Computed values

## B20 iron monosilicide
revTPSS results
conventional cell volume: 84.96 Å³
number of formula units Z: 4

## ZnHg7Se4Te4 in P3m1
PET-OMAD-S+D3(BJ) (machine-learned potential) results
conventional cell volume: 474.3 Å³
number of formula units Z: 1
volume per atom: 29.64 Å³

## SrIn2 in P63/mmc
r2SCAN meta-GGA results
cell volume V: 178.7 Å³
number of formula units Z: 2

## ThSi2 in P6/mmm
DFT-LDA results
volume of the conventional unit cell: 58.77 Å³
number of formula units Z: 1
volume per atom: 19.59 Å³

## LiI in P63mc
DFT (PBE) results
volume of the conventional unit cell: 134.8 Å³
number of atoms in the cell: 4

## Ag2SnPbTe4 in Fmm2
PET-OMat-S (machine-learned potential) results
volume of the conventional unit cell: 1198 Å³
number of formula units Z: 4
volume per atom: 37.44 Å³

## Ta5As2P3 in P-6m2
DFT-LDA results
conventional cell volume: 158.9 Å³
number of formula units Z: 1

## C5FeO5 in C2/c
r2SCAN+rVV10 results
unit cell volume (Z = 4): 647.6 Å³
volume per atom: 14.72 Å³

## AlSiO3 in P-31m
HSE06 hybrid DFT results
conventional cell volume: 112.4 Å³
number of atoms in the cell: 10

## aluminum sulfide in R-3c
rSCAN results
unit cell volume (hexagonal axes): 513.2 Å³
number of formula units Z: 6

## tin in I4/mmm
GFN1-xTB (tight binding) results
cell volume (8 atoms): 289.9 Å³

## Ti12ZnSn3 in Im-3m
r2SCAN meta-GGA results
unit cell volume: 558.2 Å³
number of atoms in the cell: 32

## Bi4AsTe7 in P-3m1
rev-vdW-DF2 results
volume of the unit cell (Z = 1): 399.6 Å³
volume per atom: 33.30 Å³

## Nb5VAs2 in P-4m2
r2SCAN meta-GGA results
unit cell volume: 130.1 Å³
number of atoms in the cell: 8

## TiRuNiAl in P4mm
PET-OMat-S (machine-learned potential) results
volume of the conventional unit cell (Z = 1): 54.22 Å³

## Hf4VS6Se4 in P3m1
r2SCAN+D3(BJ)-ATM results
volume of the unit cell: 342.3 Å³
number of formula units Z: 1
volume per atom: 22.82 Å³

## TiNbCSi in Pmm2
HSE06 hybrid DFT results
conventional cell volume (8 atoms): 110.5 Å³

## Ba3La3Rh11 in P3m1
DFT (PBE) results
unit-cell volume (17 atoms): 359.9 Å³
volume per atom: 21.17 Å³

## ScAuSi in P-6m2
r2SCAN meta-GGA results
conventional cell volume: 106.0 Å³
number of atoms in the cell: 6
volume per atom: 17.67 Å³

## Gd3Hg6Ge5 in Pmmn
PBE+U results
conventional cell volume (Z = 2): 658.3 Å³

## LaPtGa in P-62m
r2SCAN meta-GGA results
unit-cell volume: 195.3 Å³
number of atoms in the cell: 9

## Sc3Te4 in R3m
r2SCAN+rVV10 results
conventional cell volume (hexagonal axes): 603.3 Å³
number of formula units Z: 3

## Ru4AlGe3 in Pmmm
r2SCAN meta-GGA results
conventional cell volume (8 atoms): 107.7 Å³

## K3Na2AuO2Te in P-4m2
HSE06 hybrid DFT results
conventional cell volume (Z = 1): 243.0 Å³
volume per atom: 27.00 Å³

## MnNi5 in Cmmm
OFR2 results
cell volume: 129.0 Å³
number of atoms in the cell: 12
volume per atom: 10.75 Å³

## rhombohedral KNbO3 in R3m
DFT (PBEsol) results
cell volume V (hexagonal axes): 195.8 Å³
number of formula units Z: 3

## zirconium germanate in P-4m2
DFT (PBEsol) results
cell volume V (Z = 1): 63.31 Å³
volume per atom: 10.55 Å³

## Sr3Ir2Ge4 in C2/m
r2SCAN meta-GGA results
unit cell volume (18 atoms): 416.7 Å³

## Zn5S3Se2 in R3m
PET-MAD-S 1.6 (machine-learned potential) results
cell volume V (hexagonal axes): 624.6 Å³
number of formula units Z: 3

## BaV3O8 in P21/m
HSE06 hybrid DFT results
cell volume V: 326.6 Å³
number of formula units Z: 2

## MoNbCo6 in P4/mmm
DFT-LDA results
cell volume V (8 atoms): 88.33 Å³
volume per atom: 11.04 Å³

## Nb5RuGe2 in P-4m2
r2SCAN meta-GGA results
volume of the conventional unit cell: 130.5 Å³
number of atoms in the cell: 8